zinc blende Ge0.5Si0.5(110) surface (F-43m) | band alignment (HSE06, as a correction to r²SCAN+rVV10) | height of the HSE06 conduction band edge above the water reduction level at pH 7 -0.01 eV | HSE06 driving force for water oxidation at pH 7 -0.13 eV | min(HER margin, OER margin) at pH = 7 (HSE06, most stable surface) -0.13 eV
Li2In2SiS6(010) surface (Cc) | band alignment (HSE06, as a correction to r²SCAN+rVV10) | height of the HSE06 conduction band edge above the water reduction level at pH 7 -0.09 eV | HSE06 driving force for water oxidation at pH 7 2.10 eV | min(HER margin, OER margin) at pH = 7 (HSE06, most stable surface) -0.09 eV